Q: What does DFT-r2SCAN give for a (001)-oriented surface of Ba<sub>4</sub>Bi<sub>2</sub>O in I4/mmm, #139 (remark: the crystal distorts in a learned potential)?
A: The surface semilocal ionisation energy is 3.52 eV and the surface semilocal electron affinity is 2.63 eV.

Q: What does r²SCAN+rVV10 give for a (110)-oriented surface of ZnBeTe<sub>2</sub> in I-42d, #122?
A: The surface semilocal ionisation energy is 5.38 eV and the surface semilocal electron affinity is 3.17 eV.

Q: What does r²SCAN+rVV10 give for the (001) surface of Cs3Li2GeAs3 in C2/m?
A: The surface semilocal ionisation energy is 1.61 eV and the surface semilocal electron affinity is 0.50 eV.

Task: estimate the r²SCAN+rVV10 result for the (001) surface of Bi6MoO9Cl6 in C2/m.
Answer: surface semilocal ionisation energy 8.47 eV and surface semilocal electron affinity 5.99 eV